Computed values

crystal  symmetry  functional  dimensionless figure of merit at 600 K, optimised over electron concentration, with the phonon thermal conductivity scaled from 300 K
LaHBr2  P63/mmc, no. 194  derived from AMSET without the carriers' screening of phonons (r2SCAN's bands fitted to HSE06's, with spin-orbit coupling), and from the phonons' Boltzmann equation (r2SCAN+rVV10)  0.0507
AlHg2AgS4  I-4, no. 82  derived from AMSET without the carriers' screening of phonons (r2SCAN's bands fitted to HSE06's, with spin-orbit coupling), and from the phonons' Boltzmann equation (r2SCAN)  0.455